Simulation summary

Crystal & Space group & Method & Enthalpy of formation [eV per atom] \\
\hline
VSc3P4 & P3m1, trigonal & PBEsol & -1.27 \\
CaLaAu3 & Cmcm & r2SCAN & -0.85 \\